AlCr₂V₃O₁₂ (#12) by r2SCAN+U → largest atomic moment 2.29 μB, magnetisation 0.00 T, lead of parallel spins over the best other order -1 meV per magnetic atom
BaIr₄Ge₆ (#121) by DFT-r2SCAN (remark: elastically unstable) → density 10.9 g/cm³
CaMgAg₆ (#25) by DFT-r2SCAN → volume 18.9 Å³/atom
Nd₂O₂(CN₂) (#164), at 300 K by DFT-r2SCAN → cubic forces at classical thermal displacements percent of harmonic 16, four phonon percent of heat carrying phonons scattering 16, tunnelling percent of conductivity 4
D022 HfGa₃ (#139) by PBEsol + SOC → phonon-limited resistivity at 300 K 12.0 μΩ cm
Al₂GaPN₂ (#5) by DFT-r2SCAN → volume 11.4 Å³/atom
BaNi5Si2 (Immm) by DFT-r2SCAN → field gradient Vzz (Ba) -14.9 ×10²¹ V/m², field gradient's asymmetry (Ba) 0.84, quadrupole coupling size (Ba) 85.2 MHz, highest NQR line (Ba) 47.3 MHz, field gradient Vzz (Si) 0.77 ×10²¹ V/m², field gradient's asymmetry (Si) 0.49
Ni₃₄Mn₃O₄₀ (#139) by r2SCAN+U → volume 9.4 Å³/atom
AgPd(BF4)F2 (P1) by DFT-r2SCAN (remark: signs depend on the cell's orientation) → Pockels coefficient (r23) 4.71 pm/V, Pockels coefficient (r13) 3.90 pm/V, Pockels coefficient (r52) 2.54 pm/V, Pockels coefficient (r21) 1.90 pm/V, Pockels coefficient (r31) -0.99 pm/V, Pockels coefficient (r41) 0.96 pm/V
CdZn₃O₄ (#156) by DFT-r2SCAN → energy above hull 56 meV/atom, cohesive energy 3.59 eV/atom, density 6.04 g/cm³
Ti₂NiCu (#123) by DFT-r2SCAN → wavelength (dip in reflectance) 600 nm, reflectance (dip in reflectance) 37 %
Ba₂TlNbO₆ (#87) by DFT-r2SCAN → lowest optical phonon at the zone centre (negative if imaginary) 27.20 cm⁻¹, mean electronic relative permittivity 5.117, long-wavelength refractive index (mean over directions) 2.262, birefringence (extraordinary less ordinary index) 0.011
B20 PdGa by DFT-HSE06 → density of states within about 0.2 eV of the Fermi level 0.211 states/eV per atom
Np₆PuO₁₂ (#2) by r2SCAN+U → electrons per atom (filled shells, Np 6d) 1.3, band centre from the Fermi level (filled shells, Np 6d) -5.12 eV, electrons per atom (filled shells, Np 5f) 3.9, band centre from the Fermi level (filled shells, Np 5f) -1.33 eV, electrons per atom (filled shells, Pu 6d) 1.2, band centre from the Fermi level (filled shells, Pu 6d) -4.97 eV
Ge₆SiC (#8), (010) slab, 3.8 Å film by DFT-r2SCAN → surface energy 0.72 J/m2
Mg₆AgSn (#123) by DFT-r2SCAN → width of hyperbolic range 0.00 eV, mean interband ε2 from 800 to 2500 nm 51
GdNi₂Al₅ (#12) by DFT-PBEsol → density 5.274 g/cm³, mean distance to the nearest neighbour 2.433 Å, mean distance from Gd to its 20 nearest neighbours 3.371 Å
Ti3VMo (C2/m), (101) surface by DFT-r2SCAN → surface energy 2.14 J/m2
Sc₅Mn₂C₇ (#65) by DFT-r2SCAN → bulk modulus 130 GPa
KClF6 (R-3) by DFT-r2SCAN → vibrational free energy (50 K) 45 meV/atom, vibrational free energy (100 K) 42 meV/atom, vibrational free energy (200 K) 25 meV/atom, vibrational free energy (298 K) -2 meV/atom, vibrational free energy (600 K) -122 meV/atom, vibrational free energy (1000 K) -340 meV/atom
Ir₃Ge₄ (#12) by DFT-r2SCAN → elastic constant (C46) -2.4 GPa
BaMgF4 (Cmc21) by DFT-r2SCAN → rms displacement along one axis at 0 K (Ba) 0.040 Å, rms displacement along one axis at 0 K (Mg) 0.050 Å, rms displacement along one axis at 0 K (F) 0.066 Å
TiBi₂ (#70), (010) slab, terminated by half a plane of Ti₂Bi₂ over Bi by DFT-r2SCAN → surface energy 0.67 J/m2
V4Ir2CN (P-3m1) by DFT-r2SCAN → plasma frequency 4.79 eV, rms Fermi velocity 4.37 ×10⁵ m/s, resistivity times mean free path 9.95 ×10⁻¹⁶ Ω m², lowest plasma frequency 3.47 eV, highest plasma frequency 5.33 eV, resistivity times mean free path along best axis 8.16 ×10⁻¹⁶ Ω m²
chalcopyrite GaAlAs2 (I-42d), Ga vacancy by DFT-HSE06 → transition level above valence band (+3/+1) 0.45 eV, transition level below conduction band (+3/+1) 1.63 eV, transition level above valence band (+1/-1) 0.64 eV, transition level below conduction band (+1/-1) 1.44 eV, transition level above valence band (-1/-2) 0.81 eV, transition level below conduction band (-1/-2) 1.27 eV
Mg₃ZnO₄ (#156), +1.5% biaxial strain in the (0001) plane by DFT-PBEsol → lowest optical phonon at the zone centre (negative if imaginary) 89.74 cm⁻¹, mean lattice thermal conductivity at 300 K 35.04 W/(m K), lattice thermal conductivity across the c axis at 300 K 43.22 W/(m K), lattice thermal conductivity along the c axis at 300 K 18.66 W/(m K), mean lattice thermal conductivity at 300 K with a single isotope of each element 37.70 W/(m K)
CsPbYO₃ (#11) by r2SCAN+rVV10 → nearest neighbours (Pb–O) 2.19 Å, nearest neighbours (Y–O) 2.26 Å, nearest neighbours (Cs–O) 2.98 Å
GaVBr₄ (#12) by r2SCAN+U+rVV10 → volume 28.5 Å³/atom
Sr₄BiTe₃ (#221) by r2SCAN+rVV10 → bulk modulus 34 GPa
BeMoF5 (C2/c) by r2SCAN+U shifted to the HSE06 gap → refractive index at long wavelengths 1.51, electronic permittivity 2.29, refractive index at 589 nm 1.53, birefringence at long wavelengths 0.035, birefringence at 589 nm 0.041, Abbe number 54
CoNi3GeSi3 (R3), -1.5% biaxial strain in the (0001) plane by DFT-PBEsol → density of states within about 0.2 eV of the Fermi level 0.371 states/eV per atom, energy relative to the unstrained cell 5.095 meV/atom, mean in-plane stress, positive in tension -4.883 GPa
KLuW₂O₈ (#15) by r2SCAN shifted to the HSE06 gap → refractive index at 589 nm (at 65° from c) 2.09, refractive index at 589 nm (at 24° from a) 2.15, refractive index at 589 nm (along b) 2.15; vs observed: refractive index 2.03 (monoclinic I2/c, at 1000 nm, middle principal value)